Simulation summary

* PuNp$_3$Rb$_4$O$_{12}$ in C2/m: r²SCAN+U sizes of spin moments (with spin-orbit coupling, Pu) 3.32 μB